Simulation summary

Formula, Space group, Method, net magnetisation [μB per formula unit]
MnPd8, C2/m, r2SCAN, 6.72